Computed values

HfSc2K3Te6 (space group C2/m) / r2SCAN+rVV10 / magnitude of the Hf quadrupole coupling constant: 277 MHz / highest nuclear quadrupole resonance frequency of hafnium: 59.4 MHz
RuK2OF4 (space group Pbam) / DFT (r2SCAN) / magnitude of the Ru quadrupole coupling constant: 20.6 MHz / highest nuclear quadrupole resonance frequency of ruthenium: 6.06 MHz / electric field gradient V_zz at O: 3.53 ×10²¹ V/m² / η_Q(O): 0.19 / magnitude of the O quadrupole coupling constant: 2.19 MHz / highest nuclear quadrupole resonance frequency of oxygen: 0.652 MHz
Hf3Zr2Sb2 (space group C2/m) / DFT (r2SCAN) / magnitude of the Sb quadrupole coupling constant: 108 MHz / highest nuclear quadrupole resonance frequency of antimony: 31.1 MHz
LaLiNa2Cl6 (space group R3) / r2SCAN+rVV10 / magnitude of the La quadrupole coupling constant: 10.4 MHz / highest nuclear quadrupole resonance frequency of lanthanum: 2.23 MHz
ZrCuSiAs-type MnLaAsO / DFT (r2SCAN) / magnitude of the Mn quadrupole coupling constant: 16.3 MHz / highest nuclear quadrupole resonance frequency of manganese: 4.90 MHz / electric field gradient V_zz at As: -2.95 ×10²¹ V/m² / η_Q(As): 0.00 / magnitude of the As quadrupole coupling constant: 22.2 MHz / highest nuclear quadrupole resonance frequency of arsenic: 11.1 MHz
KLi2I3 (space group P-4m2) / r2SCAN+rVV10 / magnitude of the Li quadrupole coupling constant: 0.010 MHz / highest nuclear quadrupole resonance frequency of lithium: 0.006 MHz
TaCuRb2S4 (space group Fddd) / r2SCAN+rVV10 / magnitude of the Cu quadrupole coupling constant: 7.82 MHz / highest nuclear quadrupole resonance frequency of copper: 4.04 MHz / electric field gradient V_zz at Ta: -12.0 ×10²¹ V/m² / η_Q(Ta): 0.52 / magnitude of the Ta quadrupole coupling constant: 916 MHz / highest nuclear quadrupole resonance frequency of tantalum: 191 MHz
TiMnPt2 (space group P4/mmm) / DFT (r2SCAN) / magnitude of the Mn quadrupole coupling constant: 1.45 MHz / highest nuclear quadrupole resonance frequency of manganese: 0.434 MHz